Calculated properties

1. CsRbBiF$_{6}$ (cesium rubidium bismuth fluoride) (P$\bar{3}$1c, trigonal): r2SCAN shifted to the HSE06 gap direct absorption at 589 nm 0.00 per μm
2. Ni5 O24 P6 Te1 (R3, rhombohedral): r2SCAN+U mean electron mass 5.10 electron masses
3. Hf$_{4}$N$_{3}$ (hafnium nitride) (C2/m, monoclinic): GGA-PBEsol computed band gap 0.00 eV
4. ReF$_{4}$ (rhenium(IV) fluoride) (I4/mmm, tetragonal): HSE computed band gap 2.98 eV
5. AuIn2 (I4/mcm): SevenNet-l3i5 (machine-learned potential) (remark: doubtful: it relaxed to a cell whose proportions differ from the given one's by over 8%) lowest optical phonon at the zone centre (negative if imaginary) 24.91 cm⁻¹
6. ordered GaP$_{0.8}$Sb$_{0.2}$ (R3m, rhombohedral), at a pressure of 6 GPa: GW (G0W0@r2SCAN) (remark: doubtful) computed smallest direct gap 0.932 eV
7. Ni$_{2}$PtP (nickel platinum phosphide) (Cmcm, orthorhombic): r²SCAN absorption of a small sphere in water (400 to 700 nm) 17 μm²/μm³, absorption of a small sphere in water (700 to 1350 nm) 5.0 μm²/μm³
8. LiAlSi2O6 (P21/c): r²SCAN mean Bader basin volume (Li) 3.3 Å³, mean Bader basin volume (Al) 3.2 Å³, mean Bader basin volume (Si) 2.7 Å³, mean Bader basin volume (O) 14.1 Å³